Computed values

According to r2SCAN+rVV10, ScLa3Se6 (Cmc2_1, #36) has an energy separation between the two highest valence bands of 0.00 eV.
According to r2SCAN, Mo2K3RbO8 (P-3m1, #164) has an energy separation between the two highest valence bands of 0.00 eV.
According to r2SCAN, LiSnF3 (R3m) has an energy separation between the two highest valence bands of 2.52 eV.
According to r2SCAN, Cs3Rb2NpO6 (C2/m) has an energy separation between the two highest valence bands of 0.01 eV.
At the r2SCAN+rVV10 level, YTlNa2Br6 (R3, #146) shows an energy separation between the two highest valence bands of 0.59 eV.
According to r2SCAN, Ca3Ge(SO4)2(OH)6·3H2O (P63/mmc) has an energy separation between the two highest valence bands of 0.00 eV.
According to r2SCAN, Re2LiRbO8 (C2/m, #12) has an energy separation between the two highest valence bands of 0.03 eV.
According to r2SCAN, RbCa(CO3)F (P-6m2) has an energy separation between the two highest valence bands of 1.20 eV.
According to r2SCAN, LiY3Si2O8F2 (C2/c) has an energy separation between the two highest valence bands of 0.03 eV.
According to r2SCAN+rVV10, TaTl2RbCl8 (P2/m, #10) has an energy separation between the two highest valence bands of 0.39 eV.
According to r2SCAN+rVV10, Hg2RbCs2Br7 (I4/mmm, #139) has an energy separation between the two highest valence bands of 0.00 eV.
At the r2SCAN level, K3BiHg2O6 (C2/m) shows an energy separation between the two highest valence bands of 0.30 eV.
According to r2SCAN+rVV10, Ba3Al3As5 (R-3c) has an energy separation between the two highest valence bands of 0.00 eV.
According to r2SCAN+rVV10, HgRb2I2F2 (I4/mmm, #139) has an energy separation between the two highest valence bands of 0.00 eV.
According to r2SCAN, Hf7Ca2O16 (R-3, #148) has an energy separation between the two highest valence bands of 0.16 eV.
According to r2SCAN+rVV10, GaSr3Na3As4 (P6_3mc, #186) has an energy separation between the two highest valence bands of 0.16 eV.
At the r2SCAN+rVV10 level, C6H3ClF5N (P-1, #2) shows an energy separation between the two highest valence bands of 0.00 eV.
According to r2SCAN+rVV10, ScK2P2S7 (P-1, #2) has an energy separation between the two highest valence bands of 0.02 eV.
According to r2SCAN, RaZn2P2 (I4/mmm) has an energy separation between the two highest valence bands of 0.05 eV.
At the r2SCAN+rVV10 level, molybdenum(IV) telluride (P6_3mc, #186) shows an energy separation between the two highest valence bands of 0.00 eV.
At the r2SCAN level, Sr3MoN4 (Pmn21) shows an energy separation between the two highest valence bands of 0.04 eV.
At the r2SCAN+rVV10 level, Na3K2RbBr6 (C2/m, #12) shows an energy separation between the two highest valence bands of 0.00 eV.
According to r2SCAN+rVV10, RbSeH·H2O (Cmc2_1, #36) has an energy separation between the two highest valence bands of 0.32 eV.
According to r2SCAN+rVV10, LaBaO2I (P2_1/m, #11) has an energy separation between the two highest valence bands of 0.05 eV.